DFT results

Q: What does r2SCAN + SOC give for AgZn₂BO₄ (I4̄2m, No. 121) (remark: The undoped crystal's own electrons and holes change the coefficient by 10 μV/K or more up to 10¹⁹ per cm³ at 900 K, and the second set's often at heavier doping and lower temperature too. Those values hang on the gap, and on giving electrons and holes the same relaxation time. r2SCAN usually makes a gap too narrow. HSE06 gives these bands a gap of 2.09 eV)?
A: The undoped Seebeck coefficient (600 K) is -499 μV/K and the undoped Seebeck coefficient (900 K) is -334 μV/K.

Task: estimate the r²SCAN result for a N interstitial defect in Sc₃Ge₄ (Cmcm, No. 63).
Answer: binding energy of one added N atom 0.59 eV, volume that one added N atom takes up 12.7 Å³ and change of the cell's net moment with one N atom added 0.00 μB

Task: estimate the r²SCAN result for SrSn₂ (R3̄m, No. 166).
Answer: interband ε2 (3 eV) 15 and interband ε2 (5 eV) 5.8

Q: What does r2SCAN+rVV10 give for RaPuBr₆ (R3̄, No. 148)?
A: The hole mass (in the ab plane) is 15 m_e and the hole mass (along c) is 2.5 m_e.

Task: estimate the HSE result for Y₃Zn₂CdIn₆ (C2/m, No. 12).
Answer: lowest optical phonon at the zone centre (negative if imaginary) 45.33 cm⁻¹

Task: estimate the r2SCAN+rVV10 result for MgSe (P6₃/m, No. 176).
Answer: energy above hull 120 meV/atom, cohesive energy 3.61 eV/atom and density 2.73 g/cm³
As measured, MgSe (phase not stated) has a cohesive energy of 662 kJ/mol (heats of formation) and a density of 4.268 g/cm³.

Q: What does r2SCAN + SOC give for Cu₆MnTaSe₈ (F4̄3m, No. 216)?
A: The orbital moments (spins along c, Cu) is 0.007 μB and the orbital moments (spins along a, Cu) is 0.007 μB.

Task: estimate the r²SCAN result for MgRh₂Sn (Fm3̄m, No. 225).
Answer: shear modulus 65.9 GPa, Young's modulus 175 GPa, Poisson ratio 0.32, density 9.34 g/cm³, hydrostatic bulk modulus 166 GPa and universal anisotropy index 1.2

Q: What does r2SCAN+U+rVV10 give for RbCdNiCl6 (C2)?
A: The electron mass (along b) is 2.1 m_e.

Task: estimate the MACE-MPA-0 (machine-learned potential) result for NbFeNiSi₂ (I4̄m2, No. 119).
Answer: lowest optical phonon at the zone centre (negative if imaginary) 119.8 cm⁻¹

Q: What does r2SCAN+U give for FeP4O11 (P21/c)?
A: The hole mass (at 17° from [101]) is 40 m_e.

Q: What does r²SCAN give for fcc Cs?
A: The electrons outside the atoms per formula unit is 0.02.

Q: What does r²SCAN give for MgSc2TaN4 (P2/m)?
A: The states at the Fermi level per eV per atom of its element (Sc 3d) is 0.21, the states at the Fermi level per eV per atom of its element (Ta 5d) is 0.49 and the states at the Fermi level per eV per atom of its element (N 2p) is 0.061.

Q: What does r²SCAN give for MnNi₃Ga₂ (P3̄m1, No. 164)?
A: The formation energy is -0.4 eV/atom.

Task: estimate the r2SCAN+rVV10 result for the (101̄) face of CuI (C2/m, No. 12).
Answer: surface energy 0.1 J/m2

Q: What does r²SCAN give for Sc3Ni2Ru (P4/mmm)?
A: The field gradient Vzz (Ni) is -0.37 ×10²¹ V/m², the field gradient's asymmetry (Ni) is 0.00, the quadrupole coupling size (Ni) is 1.43 MHz, the highest NQR line (Ni) is 0.717 MHz, the field gradient Vzz (Ru) is 4.47 ×10²¹ V/m² and the field gradient's asymmetry (Ru) is 0.00.

Task: estimate the r²SCAN result for YCuSnS3 (Cmcm).
Answer: energy above hull 50 meV/atom, cohesive energy 4.54 eV/atom, density 4.79 g/cm³ and formation energy with spin-orbit coupling -1.180 eV/atom

Q: What does r²SCAN give for Ti₂Ni₃Si (P6₃/mmc, No. 194)?
A: The volume is 12 Å³/atom.

Q: What does r²SCAN give for Hf₅ZrCo₆ (Immm, No. 71)?
A: The net magnetic moment is 0.5 μB/atom.

Task: estimate the r²SCAN result for YZrNi₈B₂ (P6/mmm, No. 191).
Answer: states at the Fermi level 0.50 per eV per atom

Task: estimate the r²SCAN result for the (010) face of SnNb₅Se₈ (C2/m, No. 12) (SnNb₅Se₈-terminated, with SnNb₅Se₈ beneath).
Answer: surface energy 0.7 J/m2

Q: What does r²SCAN give for Ru₄IrRh₃Co₆ (Pm, No. 6)?
A: The density of states within about 0.4 eV of the Fermi level is 1.024 states/eV per atom, the spin polarisation near the Fermi level is -33.44 % and the largest spin moment on one atom is 2.047 μB.

Q: What does r2SCAN with HSE06 band edges give for a native P interstitial in chalcopyrite GaAs₀.₅P₀.₅ (I4̄2d, No. 122)?
A: The zero phonon line (electron capture at charge 0) is 1.07 eV, the relaxation energy (electron capture at charge 0) is 0.25 eV, the mean phonon energy (electron capture at charge 0) is 28 meV, the lower bound on the Huang Rhys factor (electron capture at charge 0) is 8.8, the classical barrier to nonradiative capture (electron capture at charge 0) is 0.67 eV and the emission peak if radiative (electron capture at charge 0) is 0.82 eV.

Q: What does r²SCAN give for V3Ni4 (I4/mmm)?
A: The formation energy is -0.2 eV/atom.